First-principles data

formula  space group  functional  remark  result
Mn2FeGe5  P-4n2  r²SCAN  -  net moment 0.00 μB/formula unit
Mg₆PdIn₃  P2₁/m  r²SCAN  -  net magnetic moment 0.00 μB/formula unit
BaYCuTe₃  Cmcm  HSE  -  net magnetic moment 0.00 μB per formula unit
AlB2-type vanadium diboride  -  RPBE  -  net moment m per formula unit 0.00 μ_B
Cs₂MnSnTe₄  Fddd  GGA-PBE  -  net moment per formula unit 0.00 μB
ZrTi₂Ni₃As  Cmcm  r²SCAN  -  magnetic moment per formula unit 0.00 μB
Co₃GaC  Pm3̄m  r²SCAN  -  net moment per formula unit 2.9 μB
Ta₆FeGa  Pm3̄  r²SCAN  -  net magnetic moment 0.00 μB per formula unit
B1 rubidium iodide  -  r²SCAN  -  total magnetic moment per formula unit 0.00 μB
Ni₄SnGe  P2₁/m  r²SCAN  -  magnetic moment per formula unit 0.00 μB
Y₂NiCoO₆  P6̄m2  HSE  not the ground state  total magnetic moment per formula unit 2.99 μB
Mn₂CrSn  F4̄3m  BLYP  another spin order may be lower  magnetic moment per formula unit 9.46 μB
RaSrNH  R-3m  r²SCAN+rVV10  -  net moment per formula unit 0.00 μB
Ba₆SbP₃  I4̄2d  r²SCAN+rVV10  -  net magnetic moment 0.00 μB/formula unit
SrCr₂O₄  Pmmn  r²SCAN  -  magnetic moment 0.00 μB per formula unit
calcium fluosilicate  P4₂/mcm  r²SCAN  -  net magnetic moment 0.00 μB/formula unit
ThSiTe  P3̄m1  r²SCAN+rVV10  -  total spin moment per formula unit 0.00 μB
ZnGa2SnN4  I-42m  HSE  -  total moment μ_tot 0.00 μB per formula unit
KCuTe  P6₃/mmc  HSE  -  magnetic moment 0.00 μB/formula unit
CrPt₅  P6̄2m  HISS  not the ground state  total magnetic moment per formula unit 2.66 μB
Pb2SiS4  Ibam  r²SCAN  -  magnetic moment 0.00 μB per formula unit
WV₃S₈  P6̄m2  r²SCAN+D3(BJ)+SOC  another spin order may be lower  magnetic moment 2.86 μB per formula unit
tetragonal triuranium silicide  -  HSE06+D3  in its own antiferromagnetic order  total magnetic moment per formula unit 0.00 μB
V2O(PO4)  I41/amd  r²SCAN  -  total magnetic moment 5.00 μB per formula unit